First-principles data

With DFT (r2SCAN), we obtain for orthorhombic Zr6TiZn5 (Cmmm) a 4d-projected electron count per Zr site in the occupied bands of 3.5, a DOS-weighted average of E − EF over occupied Zr 4d states of -1.54 eV, a 3d-projected electron count per Ti site in the occupied bands of 2.9, a DOS-weighted average of E − EF over occupied Ti 3d states of -1.11 eV, a 3d-projected electron count per Zn site in the occupied bands of 9.9 and a DOS-weighted average of E − EF over occupied Zn 3d states of -7.11 eV.
With r2SCAN+rVV10, we obtain for Zr(10-10) on MnTe(10-12) a minimum atom–atom distance between film and substrate of 2.71 angstrom and a dipole potential step across the interface of -0.34 eV.
With derived from AMSET without the carriers' screening of phonons (r2SCAN's bands fitted to HSE06's, with spin-orbit coupling), and from the phonons' Boltzmann equation (r2SCAN+rVV10), we obtain for Zn4Se3S (I-42m) (temperature: 600, bands: hse06, carriers: holes, doping: 19) a maximum p-type thermoelectric figure of merit at 600 K (κL scaled from 300 K) of 0.080.
Calculations on the TaC(100)/hexagonal Si3N4(10-10) interface with r2SCAN+rVV10 with HSE06 band edges (remark: this method failed a lab check: a barrier's change between two metals on one substrate) yield an n-type barrier height of 3.85 eV and a p-type barrier height of 1.94 eV.
With DFT (r2SCAN), we obtain for nalipoite (NaLi2PO4) an rms displacement u_rms of Na along [100] at T = 298 K of 0.145 angstrom, an rms displacement u_rms of Na along [010] at T = 298 K of 0.091 angstrom, a r.m.s. amplitude of thermal vibration of Na along the c-axis at T = 298 K of 0.136 angstrom, an rms displacement u_rms of Li along [100] at T = 298 K of 0.111 angstrom, an rms displacement u_rms of Li along [010] at T = 298 K of 0.103 angstrom and a r.m.s. amplitude of thermal vibration of Li along the c-axis at T = 298 K of 0.107 angstrom.
Calculations on hexagonal La3CoIn3Si2 (P-62m) with DFT (r2SCAN) yield a principal EFG component Vzz at the La site of -4.07 ×10²¹ V/m², an asymmetry parameter of the electric field gradient at La of 0.72, a magnitude of e²qQ/h at the La site of 20.3 MHz, a La NQR frequency ν_NQR (highest line) of 4.10 MHz, a principal EFG component Vzz at the Co site of 6.49 ×10²¹ V/m² and an asymmetry parameter of the electric field gradient at Co of 0.00.
Calculations on the Ti 2p core level of tetragonal ErTi2Ga4 (I4/mmm) (reference: titanium, in space group 194) with DFT (r2SCAN) yield a binding energy with respect to EF of 453.63 eV, a binding energy shift ΔEB of -0.17 eV, an initial-state shift of -0.08 eV and a screening correction to the initial-state core-level shift of -0.09 eV.
With r2SCAN+rVV10, we obtain for tetragonal Ba2CuAu3Bi4 (P-4m2) a cell volume per atom of 27.8 A^3/atom.
With r2SCAN+rVV10, we obtain for rhombohedral CaCd3Br8 (R-3m) a m*_DOS (electrons) of 0.32 m0, an effective density of states in the conduction band at 300 K of 4.5e+18 cm⁻³, a gap to the next-higher conduction band of 0.43 eV, a mh* of 2.6 m0, a hole DOS mass mdh of 15 m0 and a valence-band effective DOS at 300 K of 1.4e+21 cm⁻³.
With r2SCAN+rVV10, we obtain for AgAlS2(110) on TlBiS2(01-12) an interface separation energy of 0.735 J/m2, a minimum atom–atom distance between film and substrate of 2.28 angstrom and a dipole potential step across the interface of 0.688 eV.
With DFT (r2SCAN), we obtain for tetragonal Mg2VCo5B2 (P4/mbm) a net spin moment of 0.01 μB/atom.
Calculations on electrons in BaBi2F12 (P-1) with HSE06+SOC yield a Seebeck coefficient at 600 K and a carrier concentration of 1e+18 cm⁻³ of -575 uV/K, a Seebeck coefficient at 600 K and a carrier concentration of 1e+19 cm⁻³ of -378 uV/K, a Seebeck coefficient at 600 K and a carrier concentration of 1e+20 cm⁻³ of -190 uV/K and a Seebeck coefficient at 600 K and a carrier concentration of 1e+21 cm⁻³ of -48 uV/K.
Calculations on Li4NiWO6 (C2) with r2SCAN+U shifted to the HSE06 gap yield a refractive index at 589 nm approximately along c* of 2.04, a refractive index at 589 nm for light polarized along b of 2.11 and a refractive index at 589 nm in a direction 7° from the a axis of 2.14.
Calculations on tetragonal RuPt (P4/nmm) with DFT (r2SCAN) yield an ε1 at 633 nm of -36 and an Im(ε) at 633 nm of 37.
Calculations on interstitial H in BaSiN2 (Cmce) (in the growth that favours it most) with r2SCAN with HSE06 band edges yield a ΔHf (EF = E_VBM + Eg/2) of 1.57 eV.
With the study of a defect (r2SCAN, along one configuration coordinate), we obtain for Rh replacing Si in tetragonal MgBeSi2P4 (I-4) a defect emission linewidth (FWHM) at T = 300 K of 0.25 eV and a HR factor of the defect of 4.6.
With hybrid DFT (HSE06), we obtain for monoclinic C9H12N2O2S (P21) a computed minimum direct band gap of 5.36 eV and a computed band gap with SOC of 5.19 eV.
Calculations on A-site-ordered perovskite Cu3Mn4ThO12 with DFT (r2SCAN) yield a Curie transition temperature of 530 K, a molecular-field ordering temperature of 622 K and a ΘCW of 622 K. Experiment gives it a Curie temperature of 430 K.
With hybrid DFT (HSE06), we obtain for orthorhombic YAlO3 (Imma) a computed E_gap of 6.02 eV.
With DFT (r2SCAN), we obtain for rhombohedral YZnPO (R-3m) (temp. 300 K) a 3rd-order/2nd-order force ratio in percent for thermal displacements with classical statistics of 18, a percent of heat-carrying phonon scattering due to four-phonon processes of 7 and a coherence contribution to lattice thermal conductivity in percent of 2.
With r2SCAN+rVV10, we obtain for NaGaSeS (Cc) a principal EFG component Vzz at the Na site of 0.83 ×10²¹ V/m², an asymmetry parameter of the electric field gradient at Na of 0.73, a magnitude of e²qQ/h at the Na site of 2.10 MHz, a Na NQR frequency ν_NQR (highest line) of 1.14 MHz, a principal EFG component Vzz at the Ga site of 4.14 ×10²¹ V/m² and an asymmetry parameter of the electric field gradient at Ga of 0.22.
Calculations on a (11-20)-oriented rhombohedral Zn3InAlO6 surface (R3m) (Zn3InAlO6 termination above Zn3InAlO6, from the bulk band edges) with hybrid DFT (HSE06) yield a surface ionization energy of 6.87 eV.
With DFT (r2SCAN), we obtain for hexagonal Nb2Cu3Zn (P63/mmc) a cell volume per atom of 13.9 A^3/atom.
With r2SCAN with HSE06 band edges, we obtain for C on O's site in Ca3WO6 (P21/c) (site 4e at 0.26 0.73 0.43) a number of unpaired electrons (q = +4) of 0.00, a number of unpaired electrons (q = +2) of 0.00, a number of unpaired electrons (q = +1) of 1 and a number of unpaired electrons (q = -2) of 0.00.